According to r2SCAN+rVV10, CsRbBr$_{5}$Cl (Pmn2$_{1}$, #31) has a unit cell volume of 556.5 Å³ and a number of atoms in the cell of 16. According to MACE-MPA-0 (machine-learned potential), Ni3In5Al (P3m1) has a unit cell volume (9 atoms) of 175.1 Å³ and a volume per atom of 19.46 Å³. At the DFT-r2SCAN level, SrLa$_{2}$Ti$_{3}$O$_{10}$ (Cmcm, #63) shows a unit cell volume (Z = 4) of 823.0 Å³. According to SevenNet-0 (machine-learned potential), TaRuAl$_{2}$ (I$\bar{4}$m2, #119) has a unit cell volume of 123.6 Å³, a number of atoms in the cell of 8 and a volume per atom of 15.45 Å³. According to DFT-r2SCAN, Ga$_{5}$N$_{2}$Sb$_{3}$ (R3m, #160) has a unit cell volume (hexagonal axes) of 644.4 Å³ and a number of formula units Z of 3. At the DFT-PBEsol level, YSc$_{2}$In$_{3}$Te$_{4}$S$_{2}$ (C2, #5) shows a unit cell volume (Z = 2) of 666.4 Å³ and a volume per atom of 27.77 Å³. At the MACE-MPA-0 (machine-learned potential) level, AgScSe2 (R-3m) shows a unit cell volume (hexagonal axes, 12 atoms) of 271.1 Å³ and a volume per atom of 22.59 Å³. At the PET-OMat-S (machine-learned potential) level, Al7GaN4P4 (Pm) shows a unit cell volume of 243.9 Å³ and a number of atoms in the cell of 16.